First-principles data

Lu2SSe2 (Immm) by PET-OMAD-S (machine-learned potential) => volume of the conventional unit cell (10 atoms) 254.5 Å³, volume per atom 25.45 Å³
TaNb3P4 (C2, No. 5) by PET-OMAD-S (machine-learned potential) => volume of the conventional unit cell 248.6 Å³, number of atoms in the cell 16, volume per atom 15.54 Å³